HSE06 predicts that Zn₃Mg₂S₂Se₃ in Imm2 has a cell volume (20 atoms) of 460.0 Å³ and a volume per atom of 23.00 Å³.